monoclinic IrGeTe4 (space group P2/m); rVV10; unit cell volume (Z = 1): 163.1 Å³
monoclinic Fe3(OH)9·H2O (space group P21); r2SCAN+U+rVV10; unit cell volume: 373.4 Å³; number of formula units Z: 2; volume per atom: 7.780 Å³
orthorhombic LaFe3In6 (space group Pmmn); DFT (PBE); unit cell volume: 426.8 Å³; number of formula units Z: 2
hexagonal Mn2Co3Si (space group P63/mmc); HSE06 hybrid DFT; unit cell volume (Z = 2): 154.7 Å³
orthorhombic TmNiSn (space group Pnma); r2SCAN meta-GGA; unit cell volume: 233.6 Å³; number of atoms in the cell: 12; volume per atom: 19.47 Å³
gamma′-trinickel aluminide (space group Pm-3m); PBE0; unit cell volume (Z = 1): 44.40 Å³
monoclinic Nd3Si2O8Cl (space group C2/c); r2SCAN meta-GGA; unit cell volume (56 atoms): 789.0 Å³
L12 TaCo3; r2SCAN meta-GGA; unit cell volume (4 atoms): 46.66 Å³
monoclinic Zn2ZrGeN4 (space group Pm); r2SCAN meta-GGA; unit cell volume (Z = 2): 189.4 Å³; volume per atom: 11.84 Å³
cubic BaSrHfPbO6 (space group F-43m); DFT (PBEsol); unit cell volume (Z = 4): 585.3 Å³; volume per atom: 14.63 Å³
CuPt-ordered InAs0.5Sb0.5; r2SCAN meta-GGA; unit cell volume (hexagonal axes): 382.1 Å³; number of atoms in the cell: 12
hexagonal CsVBr3 (space group P63/mmc); SevenNet-l3i5 (machine-learned potential); unit cell volume: 343.2 Å³; number of atoms in the cell: 10; volume per atom: 34.32 Å³